Computed values

Crystal  Space group  Theory  Remark  Result
hexagonal VSr3N3  P6_3/m  r2SCAN shifted to the HSE06 gap  -  computed absorption onset relative to the band gap 0.48 eV; energy at which direct absorption first reaches 10 per micrometre 1.65 eV; direct absorption coefficient at 589 nm 6.3 per μm; photovoltaic efficiency limit of a 0.5 μm film from direct optical transitions 18.9 %
orthorhombic Au2RbPS4  I222  r2SCAN+rVV10 shifted to the HSE06 gap  -  computed absorption onset relative to the band gap 0.56 eV; energy at which direct absorption first reaches 10 per micrometre 3.65 eV; direct absorption coefficient at 589 nm 0.00 per μm; photovoltaic efficiency limit of a 0.5 μm film from direct optical transitions 7.9 %
orthorhombic Pr3NS3  Pnma  r2SCAN shifted to the HSE06 gap  4f levels left out  computed absorption onset relative to the band gap 0.61 eV; energy at which direct absorption first reaches 10 per micrometre 3.17 eV; direct absorption coefficient at 589 nm 0.00 per μm; photovoltaic efficiency limit of a 0.5 μm film from direct optical transitions 9.4 %
orthorhombic Na2SiAs2  Ibam  r2SCAN shifted to the HSE06 gap  -  computed absorption onset relative to the band gap 0.73 eV; energy at which direct absorption first reaches 10 per micrometre 2.39 eV; direct absorption coefficient at 589 nm 2.5 per μm; photovoltaic efficiency limit of a 0.5 μm film from direct optical transitions 14.3 %
monoclinic IrIn2Na2O6  C2/m  r2SCAN shifted to the HSE06 gap  -  computed absorption onset relative to the band gap 0.28 eV; energy at which direct absorption first reaches 10 per micrometre 1.53 eV; photovoltaic efficiency limit of a 0.5 μm film from direct optical transitions 21.6 %
Cu2MgO4  I41/a  r2SCAN shifted to the HSE06 gap  -  computed absorption onset relative to the band gap 0.19 eV; energy at which direct absorption first reaches 10 per micrometre 2.69 eV; direct absorption coefficient at 589 nm 0.00 per μm; photovoltaic efficiency limit of a 0.5 μm film from direct optical transitions 15.7 %
monoclinic HfEr2K2Se6  C2/m  r2SCAN+rVV10 shifted to the HSE06 gap  4f levels left out  computed absorption onset relative to the band gap 0.86 eV; energy at which direct absorption first reaches 10 per micrometre 3.28 eV; direct absorption coefficient at 589 nm 0.00 per μm; photovoltaic efficiency limit of a 0.5 μm film from direct optical transitions 2.3 %
skutterudite Ir2Sn3Se3  -  r2SCAN shifted to the HSE06 gap  -  computed absorption onset relative to the band gap 0.13 eV; energy at which direct absorption first reaches 10 per micrometre 2.09 eV; direct absorption coefficient at 589 nm 10 per μm; photovoltaic efficiency limit of a 0.5 μm film from direct optical transitions 29.2 %
orthorhombic Bi2MgSrNa2  Pmc2_1  r2SCAN+rVV10 shifted to the HSE06 gap  -  computed absorption onset relative to the band gap 0.23 eV; energy at which direct absorption first reaches 10 per micrometre 1.84 eV; direct absorption coefficient at 589 nm 20 per μm; photovoltaic efficiency limit of a 0.5 μm film from direct optical transitions 11.7 %
CdP4  P21/c  r2SCAN shifted to the HSE06 gap  -  computed absorption onset relative to the band gap 0.32 eV; energy at which direct absorption first reaches 10 per micrometre 2.33 eV; direct absorption coefficient at 589 nm 7.1 per μm; photovoltaic efficiency limit of a 0.5 μm film from direct optical transitions 22.7 %
trigonal Bi2Na2RbFr3  P3m1  r2SCAN+rVV10 shifted to the HSE06 gap  -  computed absorption onset relative to the band gap 0.28 eV; energy at which direct absorption first reaches 10 per micrometre 1.66 eV; direct absorption coefficient at 589 nm 36 per μm; photovoltaic efficiency limit of a 0.5 μm film from direct optical transitions 4.0 %
monoclinic IrAg2Sr2O6  C2/m  r2SCAN shifted to the HSE06 gap  -  computed absorption onset relative to the band gap 0.38 eV; energy at which direct absorption first reaches 10 per micrometre 1.83 eV; direct absorption coefficient at 589 nm 6.7 per μm; photovoltaic efficiency limit of a 0.5 μm film from direct optical transitions 24.1 %
triclinic Ni2KO4  P-1  r2SCAN+U shifted to the HSE06 gap  -  computed absorption onset relative to the band gap 0.23 eV; energy at which direct absorption first reaches 10 per micrometre 3.37 eV; direct absorption coefficient at 589 nm 0.00 per μm; photovoltaic efficiency limit of a 0.5 μm film from direct optical transitions 13.2 %
orthorhombic HfCu2BaS4  I222  r2SCAN shifted to the HSE06 gap  -  computed absorption onset relative to the band gap 0.22 eV; energy at which direct absorption first reaches 10 per micrometre 3.03 eV; direct absorption coefficient at 589 nm 0.00 per μm; photovoltaic efficiency limit of a 0.5 μm film from direct optical transitions 10.0 %
rhombohedral Sn3PoS8  R-3m  r2SCAN+rVV10 shifted to the HSE06 gap  -  computed absorption onset relative to the band gap 1.03 eV; energy at which direct absorption first reaches 10 per micrometre 2.53 eV; direct absorption coefficient at 589 nm 0.00 per μm; photovoltaic efficiency limit of a 0.5 μm film from direct optical transitions 6.9 %
monoclinic Cu2NaF6  C2/m  r2SCAN shifted to the HSE06 gap  -  computed absorption onset relative to the band gap 0.11 eV; energy at which direct absorption first reaches 10 per micrometre 1.04 eV; direct absorption coefficient at 589 nm 0.00 per μm; photovoltaic efficiency limit of a 0.5 μm film from direct optical transitions 17.2 %
trigonal VCrTlCl6  P-31c  r2SCAN+U+rVV10 shifted to the HSE06 gap  -  computed absorption onset relative to the band gap 0.06 eV; energy at which direct absorption first reaches 10 per micrometre 1.97 eV; direct absorption coefficient at 589 nm 14 per μm; photovoltaic efficiency limit of a 0.5 μm film from direct optical transitions 13.9 %
NaCuCl4  P21/c  r2SCAN+rVV10 shifted to the HSE06 gap  -  computed absorption onset relative to the band gap 0.08 eV; energy at which direct absorption first reaches 10 per micrometre 1.96 eV; photovoltaic efficiency limit of a 0.5 μm film from direct optical transitions 24.6 %
monoclinic MoCa2Na3O6  C2/m  r2SCAN+U shifted to the HSE06 gap  -  computed absorption onset relative to the band gap 0.03 eV; energy at which direct absorption first reaches 10 per micrometre 4.06 eV; direct absorption coefficient at 589 nm 1.4 per μm; photovoltaic efficiency limit of a 0.5 μm film from direct optical transitions 6.4 %
monoclinic NpIn2SrBr8  P2/m  r2SCAN+rVV10 shifted to the HSE06 gap  -  computed absorption onset relative to the band gap 0.03 eV; energy at which direct absorption first reaches 10 per micrometre 1.49 eV; direct absorption coefficient at 589 nm 0.83 per μm; photovoltaic efficiency limit of a 0.5 μm film from direct optical transitions 28.0 %
Mn2Cm3Sb3O14  R-3m  r2SCAN+U shifted to the HSE06 gap  -  computed absorption onset relative to the band gap 0.98 eV; energy at which direct absorption first reaches 10 per micrometre 4.97 eV; direct absorption coefficient at 589 nm 0.00 per μm; photovoltaic efficiency limit of a 0.5 μm film from direct optical transitions 4.1 %
triclinic Mn2Fe3CrP6O24  P1  r2SCAN+U shifted to the HSE06 gap  -  computed absorption onset relative to the band gap 0.00 eV; energy at which direct absorption first reaches 10 per micrometre 1.36 eV; direct absorption coefficient at 589 nm 14 per μm; photovoltaic efficiency limit of a 0.5 μm film from direct optical transitions 33.1 %
monoclinic In3Cu3O8  P2_1/c  r2SCAN shifted to the HSE06 gap  -  computed absorption onset relative to the band gap 0.00 eV; energy at which direct absorption first reaches 10 per micrometre 2.09 eV; direct absorption coefficient at 589 nm 12 per μm; photovoltaic efficiency limit of a 0.5 μm film from direct optical transitions 22.0 %
tetragonal Ca3BN3  P4/mmm  r2SCAN shifted to the HSE06 gap  -  computed absorption onset relative to the band gap 0.92 eV; energy at which direct absorption first reaches 10 per micrometre 2.86 eV; direct absorption coefficient at 589 nm 0.090 per μm; photovoltaic efficiency limit of a 0.5 μm film from direct optical transitions 11.2 %